First-principles data

At the r2SCAN meta-GGA level, RhSe2 (space group Pnma) shows a volume of the unit cell (24 atoms) of 471.8 Å³ and a volume per atom of 19.66 Å³.

According to vdW-DF-cx, tetragonal PdSe2O7 (space group No. 87) has a unit-cell volume of 1344 Å³ and a number of atoms in the cell of 80.

According to HSE06 hybrid DFT, hexagonal Mo4GeC2As (space group No. 187) has a volume of the conventional unit cell of 104.6 Å³ and a number of formula units Z of 1.

According to TM, hexagonal YAgAs (space group No. 187) has a conventional cell volume (3 atoms) of 62.70 Å³.

At the MACE-MPA-0 (machine-learned potential) level, trigonal Hf5ZrC2N4 (space group No. 164) shows a unit cell volume of 145.0 Å³ and a number of formula units Z of 1.

At the DFT (PBEsol) level, TaCo3 (space group P63/mmc) shows a unit cell volume (Z = 2) of 92.23 Å³.

At the DFT-LDA level, hexagonal NbS (niobium(II) sulfide) (space group No. 187) shows a unit-cell volume of 29.66 Å³, a number of atoms in the cell of 2 and a volume per atom of 14.83 Å³.

According to r2SCAN meta-GGA, trigonal LiCrSe2 (space group No. 164) has a unit cell volume of 73.83 Å³ and a number of formula units Z of 1.

According to DFT (PBEsol), auricupride (AuCu3) has a unit cell volume of 51.21 Å³ and a number of atoms in the cell of 4.

At the r2SCAN meta-GGA level, V2SiC (space group P63/mmc) shows a volume of the conventional unit cell (8 atoms) of 89.36 Å³ and a volume per atom of 11.17 Å³.

At the DFT (PBEsol) level, tetragonal In2AlGaTe4 (space group No. 121) shows a unit cell volume of 459.7 Å³ and a number of formula units Z of 2.

At the MACE-MPA-0 (machine-learned potential) level, trigonal Ga2AlN2As (space group No. 156) shows a unit cell volume (Z = 1) of 87.28 Å³ and a volume per atom of 14.55 Å³.

At the DFT (PBEsol) level, rhombohedral Zn5Se3Te2 (space group No. 160) shows a unit cell volume (hexagonal axes) of 736.0 Å³ and a number of formula units Z of 3.

According to r2SCAN meta-GGA, orthorhombic La3Rh2Zn2Si4 (space group No. 71) has a unit cell volume (22 atoms) of 438.7 Å³.

According to PET-OMAD-S (machine-learned potential), rhombohedral Sc2SiSe (space group No. 166) has a unit-cell volume (hexagonal axes) of 237.6 Å³ and a number of formula units Z of 3.

At the r2SCAN meta-GGA level, monoclinic Pd2AgS (space group No. 14) shows a volume of the unit cell of 263.0 Å³, a number of formula units Z of 4 and a volume per atom of 16.44 Å³.